Q: What does r2SCAN with HSE06 band edges give for F on Se's site in Ag2MgSiSe3S (Cm) (site 4b at 0.11 0.23 0.71)?
A: The E_ZPL (hole capture, initial charge -1) is 1.20 eV, the d_FC (hole capture, initial charge state -1) is 0.69 eV, the mean phonon energy ħω for hole capture at q = -1 is 15 meV, the Huang–Rhys factor S (lower bound, hole capture, q = -1) is 45.2, the classical activation barrier to radiationless hole capture at a centre of charge -1 is 0.09 eV and the vertical emission energy for radiative hole capture by the -1 state is 0.51 eV.

Task: estimate the HSE06 result for K2CdPu3O12 (P2/c).
Answer: calculated energy band gap 2.66 eV

Task: estimate the r2SCAN+rVV10 result for a rhombohedral Bi(01-15)/cubic BaS(100) junction (remark: this method failed a lab check: work of separation).
Answer: interfacial work of separation 0.326 J m⁻²

Task: estimate the r²SCAN result for Sc3IrGa5 (P-62m).
Answer: resistivity–mean free path product along the worst axis 24.1 ×10⁻¹⁶ Ω m²

Q: What does r²SCAN give for La3Mo2N6 (I4/mmm)?
A: The lanthanum 5d density of states at the Fermi energy per eV per lanthanum atom is 0.24, the lanthanum 4f density of states at the Fermi energy per eV per lanthanum atom is 0.094, the molybdenum 4d density of states at the Fermi energy per eV per molybdenum atom is 0.99 and the nitrogen 2p density of states at the Fermi energy per eV per nitrogen atom is 0.18.

Q: What does r²SCAN give for Ti6NbAl5 (P2/m) (at a pressure of 4 GPa)?
A: The longest Nb–neighbour distance in the first coordination sphere is 2.949 Å and the volume strain ε_V is -2.983 %.

Task: estimate the LDA result for PtAg3 (Pm-3m) (at a pressure of 2 GPa).
Answer: lowest Γ-point phonon frequency excluding acoustic modes (imaginary reported as negative) 124.6 cm^-1

Q: What does r²SCAN give for Ta3WB4 (Amm2)?
A: The interband contribution to ε_2 at 0.5 eV is 51, the interband contribution to ε_2 at 0.75 eV is 33, the interband contribution to ε_2 at 1 eV is 29, the interband contribution to ε_2 at 1.25 eV is 27, the interband contribution to ε_2 at 1.5 eV is 27 and the interband contribution to ε_2 at 2 eV is 21.

Q: What does r²SCAN give for silver arsenate (C2/c)?
A: The phonon free energy F_ph(50 K) is 52 meV per atom, the phonon free energy F_ph(100 K) is 47 meV per atom, the phonon free energy F_ph(200 K) is 29 meV per atom, the phonon free energy F_ph(298 K) is 2 meV per atom, the phonon free energy F_ph(600 K) is -120 meV per atom and the phonon free energy F_ph(1000 K) is -337 meV per atom.

Q: What does r²SCAN give for Hf2Rh3Pd3 (Pmmm)?
A: The d ln M/d ln V is 5.67 and the bulk modulus B is 212 GPa.

Q: What does r2SCAN+U give for Ba2CeMnO5 (Cmc21)?
A: The volume is 16.6 A^3/atom.

Task: estimate the r²SCAN result for Co2ZnAl (P4/mmm).
Answer: magnitude of the Zn quadrupole coupling constant 0.460 MHz, Zn NQR frequency ν_NQR (highest line) 0.138 MHz and electric field gradient V_zz at Al -0.03 ×10²¹ V/m²